Sr3CoRuO6 in C2/c, no. 15 by r²SCAN+U → elastic constant (C11) 200 GPa, elastic constant (C12) 81.0 GPa, elastic constant (C13) 75.1 GPa, elastic constant (C22) 201 GPa, elastic constant (C23) 76.8 GPa, elastic constant (C33) 162 GPa
Ta3S4 in P6_3/m, no. 176 by r2SCAN → elastic constant (C11) 148 GPa, elastic constant (C12) 48.5 GPa, elastic constant (C13) 90.6 GPa, elastic constant (C33) 215 GPa, elastic constant (C44) 77.7 GPa
Ti3As in I-4, no. 82 by r2SCAN → elastic constant (C11) 242 GPa, elastic constant (C12) 105 GPa, elastic constant (C13) 75.8 GPa, elastic constant (C33) 265 GPa, elastic constant (C44) 77.9 GPa, elastic constant (C66) 78.3 GPa
Bi17W3O33 in P1, no. 1 by r²SCAN+U → elastic constant (C24) -2.1 GPa, elastic constant (C25) 9.7 GPa, elastic constant (C26) -0.7 GPa, elastic constant (C34) -2.7 GPa, elastic constant (C35) 1.9 GPa, elastic constant (C36) 1.0 GPa
Sc5PtGa4 in P4/mmm, no. 123 by r2SCAN → elastic constant (C11) 123 GPa, elastic constant (C12) 84.9 GPa, elastic constant (C13) 79.5 GPa, elastic constant (C33) 113 GPa, elastic constant (C44) 69.4 GPa, elastic constant (C66) 70.6 GPa
MgAu2Ga in P6_3/mmc, no. 194 by r2SCAN → elastic constant (C11) 171 GPa, elastic constant (C12) 91.1 GPa, elastic constant (C13) 71.8 GPa, elastic constant (C33) 156 GPa, elastic constant (C44) 37.4 GPa
Sc4InC2S in P-6m2, no. 187 by r2SCAN → elastic constant (C11) 222 GPa, elastic constant (C12) 61.5 GPa, elastic constant (C13) 40.4 GPa, elastic constant (C33) 219 GPa, elastic constant (C44) 57.5 GPa
Pd2Au3Bi2 in P-1, no. 2 by r2SCAN → elastic constant (C11) 128 GPa, elastic constant (C12) 84.5 GPa, elastic constant (C13) 103 GPa, elastic constant (C22) 106 GPa, elastic constant (C23) 85.2 GPa, elastic constant (C33) 134 GPa
V4MnFe in C2/m, no. 12 by r2SCAN → elastic constant (C11) 257 GPa, elastic constant (C12) 39.8 GPa, elastic constant (C13) 53.9 GPa, elastic constant (C22) 225 GPa, elastic constant (C23) 32.2 GPa, elastic constant (C33) 204 GPa
InGa2Sb3 in Cc, no. 9 by r²SCAN+rVV10 and r²SCAN → elastic constant (C11) 97.6 GPa, elastic constant (C12) 33.1 GPa, elastic constant (C13) 26.5 GPa, elastic constant (C22) 98.1 GPa, elastic constant (C23) 26.6 GPa, elastic constant (C33) 103 GPa
Ti2NbSi6 in C222, no. 21 by r2SCAN → elastic constant (C11) 348 GPa, elastic constant (C12) 54.7 GPa, elastic constant (C13) 58.0 GPa, elastic constant (C22) 358 GPa, elastic constant (C23) 48.3 GPa, elastic constant (C33) 439 GPa
La2Co2SiC in Immm, no. 71 by r2SCAN → elastic constant (C11) 169 GPa, elastic constant (C12) 77.1 GPa, elastic constant (C13) 69.3 GPa, elastic constant (C22) 255 GPa, elastic constant (C23) 37.2 GPa, elastic constant (C33) 133 GPa
WMoCo2P4 in P-6m2, no. 187 by r2SCAN → elastic constant (C11) 363 GPa, elastic constant (C12) 142 GPa, elastic constant (C13) 146 GPa, elastic constant (C33) 432 GPa, elastic constant (C44) 167 GPa
Ca2MoO5 in C2, no. 5 by r2SCAN → elastic constant (C11) 125 GPa, elastic constant (C12) 53.1 GPa, elastic constant (C13) 55.8 GPa, elastic constant (C22) 97.6 GPa, elastic constant (C23) 65.2 GPa, elastic constant (C33) 170 GPa
YMgGaS4 in Imma, no. 74 by r2SCAN → elastic constant (C44) 41.5 GPa, elastic constant (C55) 40.0 GPa, elastic constant (C66) 28.5 GPa
RbCO3 in C2/c, no. 15 by r2SCAN → elastic constant (C44) 6.9 GPa, elastic constant (C55) 10.0 GPa, elastic constant (C66) 10.5 GPa, elastic constant (C15) -0.8 GPa, elastic constant (C25) 2.9 GPa, elastic constant (C35) 13.4 GPa